Q: What does PBE+U give for CuV2O5 in Cmcm, #63 (remark: another spin order may be lower)?
A: The net moment is 1.00 μB/formula unit.

Task: estimate the DFT-r2SCAN result for Ba2MnBi2 in Ibam.
Answer: magnetic moment per formula unit 0.00 μB

Q: What does r2SCAN+rVV10 give for CaBe2Sb2 in P-3m1?
A: The magnetic moment per formula unit is 0.00 μB.

Q: What does DFT-HSE06 give for cobalt(II) fluoride in P4_2/mnm, #136?
A: The total magnetic moment per formula unit is 0.00 μB.

Task: estimate the DFT (LDA) result for ZrFe4Si2 in P4_2/mnm, #136 (remark: other calculations of this phase find no net moment).
Answer: net moment m per formula unit 3.56 μ_B

Q: What does DFT-r2SCAN give for Hf2NiZn in Fm-3m, #225?
A: The net magnetic moment is 1.75 μB per formula unit.

Q: What does DFT-r2SCAN give for GaAlI4 in Pna2_1, #33?
A: The total magnetic moment is 0.00 μB/formula unit.

Task: estimate the DFT-r2SCAN result for Ti12CuSn3 in Pmmm.
Answer: net magnetic moment 0.00 μB per formula unit

Task: estimate the DFT-r2SCAN result for FeRuSi3 in P2_1/c, #14.
Answer: total magnetic moment per formula unit 0.00 μB

Q: What does DFT-PBEsol give for TbScNb2O8 in P2, #3 (remark: 4f moments left out)?
A: The magnetic moment per formula unit is 0.00 μB.

Q: What does LAK give for Nb3Co2PtSi3 in P3m1, #156 (remark: another spin order may be lower)?
A: The net moment is 1.01 μB/formula unit.

Task: estimate the AM05 result for gadolinium arsenide in Fm-3m, #225.
Answer: net magnetic moment 7.0 μB per formula unit

Q: What does SOGGA give for TiVSeTe3 in P3m1, #156 (remark: another spin order may be lower)?
A: The net moment m per formula unit is 0.88 μ_B.

Task: estimate the r2SCAN+rVV10 result for double perovskite Ba2CdTeO6.
Answer: magnetic moment 0.00 μB per formula unit

Task: estimate the r2SCAN+rVV10 result for Lu7Pd2Te2 in Imm2, #44.
Answer: total magnetic moment per formula unit 0.00 μB

Task: estimate the DFT-r2SCAN result for Sc3MgSi in Cmcm, #63 (remark: the magnetic order is undecided).
Answer: magnetic moment per formula unit 1.5 μB

Task: estimate the r2SCAN+U result for RbTiI3 in Pnma, #62 (remark: the magnetic order is undecided).
Answer: net moment 2.0 μB/formula unit

Q: What does DFT-HSE06 give for FeBi2SnO6 in Cm (remark: not the ground state)?
A: The magnetic moment is 4.0 μB per formula unit.

Q: What does r2SCAN+rVV10 give for LaBO3 in R3m?
A: The net moment is 0.00 μB/formula unit.

Task: estimate the DFT-PBEsol result for ilmenite-type MnNiO3 in R-3, #148.
Answer: net moment per formula unit 1.0 μB

Task: estimate the DFT-r2SCAN result for Cs2CoMnO4 in I-4, #82.
Answer: net moment m per formula unit 0.00 μ_B

Task: estimate the DFT-r2SCAN result for Mg30ZnNbO32 in P4/mmm, #123.
Answer: total spin moment 3.00 μB/formula unit

Q: What does DFT-r2SCAN give for La2Pt6Au in R-3m, #166?
A: The total magnetic moment is 0.00 μB per formula unit.

Q: What does DFT-PBE give for CaBeTiPb2 in P4/nmm (remark: doubtful; another spin order may be lower)?
A: The magnetic moment is 1.41 μB per formula unit.

Task: estimate the r2SCAN+rVV10 result for vanadium(III) chloride in P6_3/mcm, #193 (remark: the magnetic order is undecided).
Answer: total spin moment 0.00 μB/formula unit

Q: What does DFT-r2SCAN give for K4CuO4 in P-42_1c, #114 (remark: the magnetic order is undecided)?
A: The total magnetic moment is 3.00 μB per formula unit.

Task: estimate the PBE+U result for Hg2MnNiF10 in P2_1/c, #14 (remark: another spin order may be lower).
Answer: magnetic moment 5.00 μB/formula unit

Task: estimate the DFT-r2SCAN result for Y4HfN4 in R-3m, #166.
Answer: magnetic moment 0.00 μB per formula unit

Task: estimate the DFT-r2SCAN result for ScMnRhPd in F-43m, #216.
Answer: magnetic moment 4.61 μB per formula unit

Q: What does DFT-r2SCAN give for TaNi4Ir in F-43m, #216?
A: The magnetic moment per formula unit is 1.64 μB.

Task: estimate the DFT-PBEsol result for Fe6Co6NiPd in Amm2, #38 (remark: another spin order may be lower).
Answer: net moment m per formula unit 26.80 μ_B

Q: What does vdW-DF2 give for La2MnO4 in I4/mmm, #139 (remark: not the ground state)?
A: The total spin moment is 4.10 μB per formula unit.